{"compound": "BaZn2O3", "space_group": "Immm", "system": "Cl on O's site, site 2c at 0.5 0.5 0", "method": "r2SCAN with HSE06 band edges", "remark": "further charges may be stable", "transition level ε(0/+1) measured down from the CBM [eV]": 0.01}